According to DFT-r2SCAN, monoclinic Y₂NiZn₂ (No. 12) has a volume of 20.2 Å³ per atom.

At the DFT-r2SCAN level, Ti2GaC (R3m) shows a volume of 13.6 Å³ per atom.